Computed values

* cesium barium protactinium oxide CsBaPaO4 [I4mm, No. 107]: r2SCAN EFG V_zz (Cs) -3.38 ×10²¹ V/m², η_Q(Cs) 0.00, absolute value of the nuclear quadrupole coupling constant of cesium 0.280 MHz, highest Cs NQR frequency 0.060 MHz, EFG V_zz (Ba) -7.39 ×10²¹ V/m², η_Q(Ba) 0.00